compound; symmetry; case; functional; remark; Seebeck coefficient at 900 K and a carrier concentration of 1e+18 cm⁻³ [μV/K]; Seebeck coefficient at 900 K and a carrier concentration of 1e+19 cm⁻³ [μV/K]; Seebeck coefficient at 900 K and a carrier concentration of 1e+20 cm⁻³ [μV/K]; Seebeck coefficient at 900 K and a carrier concentration of 1e+21 cm⁻³ [μV/K]
triclinic ZnBa2B6O12; No. 2; electrons; HSE06+SOC; -; -572; -374; -185; -40
tetragonal AlPt2Zr2Sb; No. 122; holes; HSE06+SOC; -; 716; 545; 348; 161
CdZnTe2; P3m1; holes; r2SCAN+SOC; -; 588; 399; 222; 83
trigonal YSiTe3; No. 162; holes; r2SCAN+SOC; The undoped crystal's own electrons and holes change the coefficient by 10 μV/K or more up to 10¹⁸ per cm³ at 900 K, and the second set's often at heavier doping and lower temperature too. Those values hang on the gap, and on giving electrons and holes the same relaxation time. r2SCAN usually makes a gap too narrow. HSE06 gives these bands a gap of 1.21 eV; 312; 470; 284; 113
orthorhombic Sn3TiO8; No. 71; holes; r2SCAN+SOC; -; 707; 509; 313; 140
orthorhombic AsO2; No. 62; electrons; HSE06+SOC; -; -720; -521; -325; -144
monoclinic TlH5P2O8; No. 15; holes; r2SCAN+SOC; The holes are so heavy that they may hop rather than move in bands, which the calculation assumes; 825; 627; 429; 231
triclinic InSe3; No. 1; holes; r2SCAN+SOC; The undoped crystal's own electrons and holes change the coefficient by 10 μV/K or more up to 10¹⁹ per cm³ at 900 K, and the second set's often at heavier doping and lower temperature too. Those values, of which some even have their sign reversed, hang on the gap, and on giving electrons and holes the same relaxation time. r2SCAN usually makes a gap too narrow. HSE06 gives these bands a gap of 1.38 eV; -1; 497; 322; 120
orthorhombic Cs2Te5; No. 63; electrons; r2SCAN+SOC; The undoped crystal's own electrons and holes change the coefficient by 10 μV/K or more up to 10¹⁸ per cm³ at 600 K and up to 10¹⁹ at 900 K, and the second set's often at heavier doping and lower temperature too. Those values hang on the gap, and on giving electrons and holes the same relaxation time. r2SCAN usually makes a gap too narrow. HSE06 gives these bands a gap of 0.83 eV; -217; -362; -248; -91
orthorhombic ZrScCuS4; No. 74; holes; HSE06+SOC; -; 314; 481; 294; 122
rhombohedral Bi3LuO6; No. 148; holes; HSE06+SOC; -; 777; 579; 381; 186
Rh3InPbS2; R-3m; electrons; r2SCAN+SOC; The undoped crystal's own electrons and holes change the coefficient by 10 μV/K or more up to 10²¹ per cm³ at 300 K, up to 10²¹ at 600 K and up to 10²¹ at 900 K, and the second set's often at heavier doping and lower temperature too. Those values hang on the overlap, and on giving electrons and holes the same relaxation time. r2SCAN can close a real gap. HSE06 gives these bands no gap; -4; -4; -6; -23